PBEsol on HSE06 bands + SOC gives BaAlGeH [#156] a directionally averaged electron mobility at 300 K of 129.6 cm²/Vs, a μ$_n$ (⊥ c, T = 300 K) of 171.3 cm²/Vs, a μ$_e$ along c at 300 K of 46.09 cm²/Vs, a 300 K hole mobility μ$_p$, avg. over crystal directions of 162.3 cm²/Vs, a basal-plane hole mobility at 300 K of 201.8 cm²/Vs and a c-axis hole mobility at 300 K of 83.52 cm²/Vs. r²SCAN+U predicts that MnTcI$_2$Br$_4$ [#5] has a V/N of 33 Å^3/atom. r²SCAN+rVV10, with polar phonons by Feynman's polaron gives LiSrP [P63/mmc] an electron large-polaron effective mass of 0.589 m_0 and a large-polaron mass m$_{pol}$ (holes) of 0.651 m_0. DFT (r2SCAN) predicts that BaMn$_2$SbP [#107] has a formation energy from the elements of -0.9 eV per atom. DFT (r2SCAN) gives cubic potassium cesium antimonide a calculated density of 3.43 g/cc, a decomposition energy (negative if stable) of -14 meV/atom and a cohesive energy E$_c$ of 1.80 eV per atom. DFT (r2SCAN) gives Li2SnO2 [P21/m] a highest hole effective mass in any crystal direction of 2.48 m_0, a splitting between the top two valence bands at the VBM of 1.21 eV, a smallest splitting between the lowest and next conduction bands near the conduction band minimum of 0.00 eV, a minimum VB1–VB2 splitting over states near the VBM of 0.63 eV, a r2SCAN-calculated electron mass m*$_e$ in the lightest direction of the layer plane of 0.28 m_0 and a r2SCAN electron m* along the heaviest in-plane direction divided by that along the lightest in-plane direction of 2.8. r²SCAN+D4 gives anti-CdI2-type argentous oxide (remark: the magnetic order is undecided) a largest local moment of 0.24 μB, a J$_s$ of 0.10 T, a magnitude of the spin polarisation of the Fermi-level density of states of 43 % and an energy of the lowest non-ferromagnetic order relative to the ferromagnetic state of 3 meV per magnetic atom. DFT (r2SCAN) predicts that MgAl [#123] has a formation energy from the elements of 0.0 eV per atom. r²SCAN+rVV10 gives Nb$_3$TeSe$_2$Cl$_3$ [#8] a calculated density of 5.60 g/cc, a decomposition energy (negative if stable) of 34 meV/atom and a cohesive energy E$_c$ of 4.77 eV per atom. hybrid DFT (HSE06) gives barium monoaluminate (BaAl$_2$O$_4$) [#82] a calculated minimum direct band gap of 5.86 eV. Experimentally, BaAl2O4 (P63) has a band gap of 5.8 eV (approximate). r²SCANh predicts that CsRu(PO$_4$)$_2$ [#12] has a formation energy from the elements of -2.0 eV per atom. DFT (r2SCAN) predicts that Co$_9$In$_2$Ga$_8$ [#139] has a calculated density of 9.07 g/cc, a decomposition energy (negative if stable) of 49 meV/atom, a cohesive energy E$_c$ of 3.80 eV per atom and a DOS at the Fermi level of 0.39 per eV per atom. DFT (r2SCAN) gives ZrTa2Si6 [C222] a calculated density of 7.62 g/cc, a decomposition energy (negative if stable) of 50 meV/atom, a cohesive energy E$_c$ of 5.99 eV per atom and a DOS at the Fermi level of 0.20 per eV per atom. DFT (r2SCAN) gives Rh$_3$Pt$_2$Ge$_3$ [#55] a calculated density of 12.77 g/cc, a cohesive energy E$_c$ of 5.33 eV per atom and a DOS at the Fermi level of 0.38 per eV per atom. r²SCAN+rVV10 gives a two-dimensional crystal of Ti$_3$SnS$_8$ [#164] (2 layers thick) a cleaving energy of 0.3 J/m2. PBE+D3(BJ) predicts that a two-dimensional crystal of TaMoS$_2$Se$_2$ [#8] (2 layers thick) has a cleaving energy of 0.6 J/m2.